Simulation summary

| crystal | space group | case | theory | remark | result |
|---|---|---|---|---|---|
| paralstonite BaCa(CO3)2 | - | calcium-on-barium antisite | r²SCAN with HSE06 band edges | further charges may be stable | (+/0) level relative to the valence band maximum 1.11 eV; (+/0) level's depth below the conduction band minimum 4.99 eV |
| hexagonal Ga2S3 | P6_1 | substitutional fluorine on the sulfur site, site 6a at 0.01 0.67 0.71 | DFT-HSE06 | - | (+/-) level relative to the valence band maximum 1.96 eV; (+/-) level's depth below the conduction band minimum 0.96 eV |
| baddeleyite-type HfO2 | - | defect pair of substitutional sulfur on the oxygen site and substitutional titanium on the hafnium site | DFT-r2SCAN | S_O–Ti_Hf(+6) may not be converged; the host may rearrange around S_O–Ti_Hf(+6) | (6+/4+) level relative to the valence band maximum 0.05 eV |
| wurtzite AlSb | - | substitutional manganese on the aluminum site | r²SCAN+rVV10 with HSE06 band edges | further charges may be stable | (0/-) level relative to the valence band maximum 0.09 eV; (0/-) level's depth below the conduction band minimum 1.55 eV |
| Cu2GaAlSe4 | I-42m | copper monovacancy | DD-RSH-CAM | - | (0/-) level relative to the valence band maximum 0.08 eV; (0/-) level's depth below the conduction band minimum 1.83 eV |
| Ca4Ta2O9 | P2_1/c | substitutional tungsten on the tantalum site, site 4e at 0.33 0.51 0.16 | DD-RSH-CAM | further charges may be stable | (+/0) level relative to the valence band maximum 4.60 eV; (+/0) level's depth below the conduction band minimum 2.45 eV; (0/-) level relative to the valence band maximum 5.32 eV; (0/-) level's depth below the conduction band minimum 1.72 eV; (-/2-) level relative to the valence band maximum 5.95 eV; (-/2-) level's depth below the conduction band minimum 1.09 eV |
| Ba3Hf2O7 | I4/mmm | N on O's site, site 8g at 0 0.5 0.1 | DFT-HSE06 | - | (3+/2+) level relative to the valence band maximum 0.91 eV; (3+/2+) level's depth below the conduction band minimum 4.27 eV; (2+/0) level relative to the valence band maximum 1.53 eV; (2+/0) level's depth below the conduction band minimum 3.65 eV; (0/-) level relative to the valence band maximum 2.02 eV; (0/-) level's depth below the conduction band minimum 3.17 eV |
| MgZnSeS | P3m1 | substitutional lithium on the zinc site | r²SCAN with HSE06 band edges | - | (0/-) level relative to the valence band maximum 0.57 eV; (0/-) level's depth below the conduction band minimum 2.29 eV |